Simulation summary

| Formula | Space group | Functional | Remark | Net moment per formula unit [μB] |
|---|---|---|---|---|
| tetragonal TiHgCu₂Se₄ | I4̄2m | r²SCAN | - | 0.00 |
| trigonal Au₃KSe₂ | P3̄m1 | r²SCAN | - | 0.00 |
| Y2CoNi3Si2Ge2 | I212121 | r²SCAN | another spin order may be lower | 1.14 |
| tetragonal cesium hydrogen sulfide | I4/m | r²SCAN | - | 0.00 |
| orthorhombic RhVGe | Pnma | r²SCAN | - | 0.00 |
| orthorhombic CuTaB₄ | Amm2 | r²SCAN | - | 0.00 |
| orthorhombic AuLuTe₂ | Pna2₁ | r2SCAN+rVV10 | - | 0.00 |
| tetragonal Cu₃SiO₄ | I4̄2m | r2SCAN+U | - | 0.00 |
| orthorhombic CoYRb₄O₅ | Cmcm | r²SCAN | - | 0.00 |
| orthorhombic Zn₃Pr | Pnma | r²SCAN | 4f moments left out | 0.00 |
| tetragonal Ga₂SiTe | I4̄2d | r2SCAN+rVV10 | - | 0.00 |
| hexagonal Be₂IrBa | P6/mmm | r²SCAN | - | 0.00 |
| triclinic HfCoF₆ | P1̄ | r2SCAN+U | - | 3.00 |
| LaRu2Al2B | P4/mmm | r²SCAN | - | 0.00 |
| orthorhombic Au₂Ca₃Ge₃ | Cmcm | r²SCAN | - | 0.00 |
| hexagonal V₂ZrB₆ | P6/mmm | PBE | - | 0.00 |